When CaPt3P2F2 in Pc is calculated with r²SCAN, the cell volume is 501.1 Å³ and the number of formula units Z is 4.